Computed values

Y7Ir2Bi2 (Imm2, no. 44) by DFT (r2SCAN) -> formation energy from the elements -0.79 eV/atom
MnSe (P63mc), (10-10) surface by DFT (r2SCAN) -> E_vac − E_VBM 5.64 eV
C12H10Cl2ZnN2O4 (P-1, no. 2), +3% [100] uniaxial strain by r2SCAN+D3(BJ) -> average volume per atom 10.5 Å3/atom
HfGaSn (Cmcm, no. 63) by DFT (r2SCAN) -> average volume per atom 20.1 Å3/atom
C16H40Br6Mg4O5 (I-4, no. 82) by r2SCAN+SOC -> spin-orbit-induced spin splitting in the valence band 0.00 meV, conduction-band spin splitting 0.00 meV
BaSrMg4N4 (P-3m1) by DFT (r2SCAN) -> volumetric mass density 4.18 g/cc, E_hull (compound itself excluded from the hull) 41 meV per atom, cohesive energy (E_coh) 3.79 eV/atom
PbBi2Ta2O9 (Cmcm) by DFT (r2SCAN) -> effective mass of electrons 0.52 m0
Na2CdMnBr6 (R3, no. 146) by r2SCAN+U+rVV10 -> calculated Eg 2.91 eV
C13H14Br2 (P-1) by r2SCAN+rVV10 -> elastic constant C44 9.0 GPa, elastic constant C55 2.4 GPa, elastic constant C66 7.2 GPa, elastic constant C14 -1.3 GPa, elastic constant C15 -0.6 GPa, elastic constant C16 -0.1 GPa
Co3Cu4 (Imm2), (110) surface, 10.1 Å film by DFT (PBEsol) -> total magnetic moment per atom 0.68 μ_B/atom
PdCu3Al2 (C2/m) by DFT (r2SCAN) -> average volume per atom 13.0 Å3/atom
TlErP2Se6 (P21, no. 4) by r2SCAN+rVV10 -> electron m* at 17° relative to the a axis 1.0 m0, electron effective mass along [010] 1.6 m0, electron effective mass at 17° from the normal to the ab plane 2.5 m0
CoFeO(PO4) (Pnma, no. 62) by r2SCAN+U shifted to the HSE06 gap -> long-wavelength index of refraction 1.93, ε_inf 3.71, 589 nm refractive index 2.00, birefringence in the long-wavelength limit 0.148, double refraction for 589 nm light 0.211, constringence 14
LaAg3S3 (R-3, no. 148), conduction electrons by HSE06+SOC -> maximum PF/τ at room temperature 2.1 ×10¹⁰ W/(m K² s), maximum PF/τ at 600 K 5.7 ×10¹⁰ W/(m K² s), maximum PF/τ at 900 K 9.9 ×10¹⁰ W/(m K² s)
(1 0 1) Ni2V4O9 surface (Cc, no. 9) by DFT (r2SCAN) -> surface energy per unit area 1.26 J/m2
Pd8ZnAl2 (Immm) by DFT (r2SCAN) -> ρλ figure of merit along the worst transport axis 18.4 ×10⁻¹⁶ Ω m²